First-principles data

Compound	Space group	Case	Method	Remark	Result
alpha-quartz silicon dioxide	P3$_{2}$21	phosphorus–vacancy complex ($\mathrm{P_{Si}}$–$\mathrm{V_{O}}$)	PBE0	the host may rearrange around P_Si–v_O(+2)	ε(2+/+) − E$_{v}$ 1.60 eV
alpha-Al2O3	R-3c	Ca on Al's site next to Mg on Al's site	DFT-HSE06	-	magnetic moment (q = 0) 0 μB; magnetic moment (q = -1) 1 μB; magnetic moment (q = -2) 0 μB
LuZrCu2Ga2	P-6m2	-	DFT-r2SCAN	-	near-Fermi-level density of states (DOS, window half-width ≈ 0.2 eV) 0.680 states/eV per atom; ħω_p,ab 3.187 eV; in-plane ρ$_{0}$ × λ (⊥ c) 15.87 10⁻¹⁶ Ω m²
Mn3ZrS5	Cmcm	-	r²SCAN+rVV10	-	net magnetic moment μ 0.0 μB per atom
Mn$_{2}$NbV$_{3}$O$_{12}$	P1	-	r²SCAN+U	-	ratio of bulk to shear moduli (K/G) 1.97; longitudinal speed of sound 6.07 km s⁻¹; shear wave velocity 3.34 km s⁻¹; average sound speed v$_{avg}$ 3.72 km s⁻¹; T$_{Debye}$ 489 K; minimum lattice thermal conductivity 1.4 W m⁻¹ K⁻¹
Sr$_{3}$La$_{4}$O$_{9}$	R32	-	MACE-MPA-0 (machine-learned potential)	-	lowest optical phonon frequency at Γ (imaginary shown as negative) -55.63 1/cm
Sr$_{2}$ZnSb$_{2}$	Ibam	-	r²SCAN+rVV10 shifted to the HSE06 gap	-	refractive index n$_{a}$ at 589 nm 3.89; refractive index along the b axis at 589 nm 3.97; refractive index along the c axis at 589 nm 4.41
Ag$_{5}$In$_{2}$Sn	Pmmm	neutral silver antisite on the tin site, 32-atom host supercell	SOGGA11	doubtful: the k-mesh, or the interpolation on it, may be too coarse	near-Fermi-level density of states (DOS, window half-width ≈ 0.4 eV) 0.313 states/eV per atom
HfMnNiZn2Ge4	P3m1	-	DFT-r2SCAN	-	net magnetic moment μ 0.0 μB per atom
TiSnO$_{3}$	P2$_{1}$/m	-	DFT-HSE06	-	optical permittivity ε$_{opt}$ 5.28; real part of the refractive index 2.30; optical anisotropy Δn 0.143; normal-incidence reflectivity from ε$_{∞}$ 0.155; α$_{e}$ 9.85 Å³ per formula unit
Ir2Si3	P-3m1	on the lattice of Co2Si3	HSEsol	-	calculated band gap 0.0 eV
BaZnOTe	R3m	-	Meep, on r²SCAN with the gap of HSE06	-	extinction ratio of the wire grid at 193 nm 30.4 dB; 193 nm transmittance as a wire-grid polarizer 26 %
Ba$_{2}$PtO$_{4}$	I4$_{1}$/acd	-	DFT-r2SCAN	-	V$_{zz}$ at the Ba nucleus 6.38 ×10²¹ V/m²; barium electric field gradient (EFG) asymmetry parameter 0.35; absolute value of the nuclear quadrupole coupling constant of barium 36.4 MHz; highest Ba NQR frequency 18.6 MHz
Ag$_{2}$HgSiS$_{4}$	I-42m	sulfur antisite on the silicon site, growth conditions most conducive to defect formation	r²SCAN with HSE06 band edges	-	formation energy with the Fermi level at midgap 2.24 eV
PbFCl-type barium hydride bromide	-	-	r²SCAN+rVV10	-	√⟨u²⟩ per Cartesian component for Ba at 0 K 0.040 Å; √⟨u²⟩ per Cartesian component for H at 0 K 0.148 Å; √⟨u²⟩ per Cartesian component for Br at 0 K 0.050 Å
Ag$_{7}$AuCd$_{2}$Sb	Cm	-	WC	doubtful: it includes the strain energy of another functional's geometry	E$_{form}$ 0.0 eV atom⁻¹